DFT results

Crystal, Symmetry, Functional, Result
hexagonal BeAg₂SiC₂, P6̄m2, rev-vdW-DF2, unit cell volume (Z = 1) 77.03 Å³
rhombohedral BaPdZnGa, R3m, r2SCAN+SOC, unit cell volume (hexagonal axes) 295.0 Å³; number of atoms in the cell 12
tetragonal Cr₃MnAl₂, P4mm, DFT (LDA), unit cell volume (6 atoms) 69.76 Å³
tetragonal NaMoH₅, P4/nmm, DFT-PBE, unit cell volume (Z = 2) 110.5 Å³
SnZr2WSe8, P3m1, rev-vdW-DF2, unit cell volume (12 atoms) 289.4 Å³
Ti2WNi, P4/mmm, EAM (force field), unit cell volume 62.37 Å³; number of formula units Z 1; volume per atom 15.59 Å³
LiCrTiO4, P4322, r2SCAN+U, unit cell volume (Z = 4) 287.8 Å³
Cd3Ag5Zn8, Pm-3m, DFT-PBEsol, unit cell volume 253.9 Å³; number of formula units Z 1
tetragonal YPt₂Cu, P4/mmm, PET-OMat-S (machine-learned potential), unit cell volume (4 atoms) 67.88 Å³
monoclinic Co₃ZnF₈, P2/m, DFT-PBE, unit cell volume 144.9 Å³; number of atoms in the cell 12
Cu3Au-type PtNi₃, -, TPSS, unit cell volume (Z = 1) 47.42 Å³
cubic Nb₁₂Fe₂PdRu, Fm3̄, DFT-PBEsol, unit cell volume 1041 Å³; number of formula units Z 4
orthorhombic LaYInAl, Imm2, DFT-HSE06, unit cell volume 216.8 Å³; number of atoms in the cell 8
rhombohedral RbK₄LiAs₂, R3̄m, MACE-MPA-0 (machine-learned potential), unit cell volume (hexagonal axes) 814.5 Å³; number of formula units Z 3; volume per atom 33.94 Å³
tetragonal Li₂PbSb₂O₇, I4/mmm, MACE-MPA-0 (machine-learned potential), unit cell volume (24 atoms) 297.8 Å³
trigonal CsKGe₂P₂, P3m1, DFT-PBEsol, unit cell volume 158.1 Å³; number of formula units Z 1